According to DFT-r2SCAN, ReRu2GaGe4 in P-4n2 has a unit cell volume of 481.6 Å³ and a number of formula units Z of 4.

According to DFT-r2SCAN, rhombohedral AlAuS2 in #166 has a conventional cell volume (hexagonal axes, 12 atoms) of 232.7 Å³ and a volume per atom of 19.39 Å³.

At the CHGNet 0.3.0 (machine-learned potential) level, rhombohedral MgSO in #160 shows a unit cell volume (hexagonal axes) of 128.6 Å³ and a number of formula units Z of 3.

At the PET-OMat-S (machine-learned potential) level, In2Hf2O7 in C2/m shows a cell volume of 341.6 Å³, a number of atoms in the cell of 22 and a volume per atom of 15.53 Å³.

According to r2SCAN+D3(BJ), TiV3In2Si2 in P3m1 has a cell volume V of 135.4 Å³ and a number of atoms in the cell of 8.

At the r2SCAN+rVV10 level, rhombohedral rubidium metaborate (RbBO2) in #167 shows a cell volume V (hexagonal axes) of 1126 Å³ and a number of formula units Z of 18.

According to DFT-r2SCAN, Cu2AsSeS2 in Cmc21 has a conventional cell volume of 489.4 Å³ and a number of atoms in the cell of 24.

At the DFT-r2SCAN level, AuSnSb in F-43m shows a cell volume (Z = 4) of 313.8 Å³.

According to r2SCAN+rVV10, triclinic Sn2Au2O3 in #1 has a cell volume V (Z = 8) of 823.8 Å³.

At the rSCAN level, cubic CrNb3C4 in #221 shows a cell volume V (8 atoms) of 87.75 Å³.

According to rev-vdW-DF2, monoclinic Sn2Ge2SeS5 in #4 has a unit cell volume of 499.0 Å³, a number of formula units Z of 2 and a volume per atom of 24.95 Å³.

According to DFT-r2SCAN, tetragonal AgOsY2C in #123 has a unit cell volume (Z = 1) of 96.68 Å³.

According to DFT-PBEsol, HfTiO4 in I41/a has a volume of the conventional unit cell of 250.3 Å³ and a number of atoms in the cell of 24.

According to PET-OMat-S (machine-learned potential), Co10CuPd in Cm has a volume of the unit cell of 272.0 Å³ and a number of atoms in the cell of 24.

At the SevenNet-l3i5 (machine-learned potential) level, orthorhombic PtPdSr2Ge6 in #38 shows a volume of the conventional unit cell (20 atoms) of 426.8 Å³.

According to DFT-PBEsol, Hf6C3N2O in C2/m has a unit-cell volume of 285.1 Å³ and a number of atoms in the cell of 24.

At the BEEF-vdW level, orthorhombic Cd4MgTeS4 in #44 shows a unit cell volume of 557.3 Å³ and a number of formula units Z of 2.

According to r2SCAN+rVV10, monoclinic AcY2Na3Te6 in #12 has a conventional cell volume (Z = 2) of 788.9 Å³.

At the DFT-r2SCAN level, tetragonal Al3ZnCa in #107 shows a volume of the conventional unit cell (10 atoms) of 197.1 Å³.

According to r2SCAN+SOC, rhombohedral Al2In2AsSb3 in #160 has a cell volume (hexagonal axes) of 732.3 Å³ and a number of formula units Z of 3.

At the DFT-PBEsol level, cubic IrPtSi in #216 shows a volume of the unit cell (Z = 4) of 178.4 Å³.

At the MACE-MPA-0 (machine-learned potential) level, monoclinic hafnium oxide shows a conventional cell volume (Z = 4) of 141.0 Å³.

According to PET-OMat-S (machine-learned potential), monoclinic FeSeS in #10 has a volume of the conventional unit cell (Z = 2) of 91.21 Å³.

According to PET-OMat-S (machine-learned potential), ZrSi2N4 in P21/m has a volume of the unit cell (Z = 2) of 176.5 Å³.

At the r2SCAN+rVV10 level, Al6Ge5 in R-3c shows a unit cell volume (hexagonal axes) of 1317 Å³, a number of formula units Z of 6 and a volume per atom of 19.95 Å³.

According to PBE+U, tetragonal VZrBa2O6 in #139 has a unit cell volume (20 atoms) of 277.8 Å³.

At the DFT-PBEsol level, Ba4PtP in P2/m shows a cell volume V (Z = 1) of 273.8 Å³.

According to DFT-PBE, C15 Pd2Sr has a unit cell volume of 496.6 Å³, a number of atoms in the cell of 24 and a volume per atom of 20.69 Å³.

According to HSE03, SiGe in R-3m has a conventional cell volume (hexagonal axes) of 516.6 Å³ and a number of formula units Z of 12.

At the r2SCAN+rVV10 level, Lu2SeO5 in Aem2 shows a conventional cell volume (64 atoms) of 865.7 Å³.

According to r2SCAN+D3(BJ), tetragonal InAg2CaS4 in #121 has a unit-cell volume (Z = 2) of 345.6 Å³.

At the DFT-PBEsol level, monoclinic Nb2Ta2C3 in #8 shows a cell volume (14 atoms) of 170.4 Å³.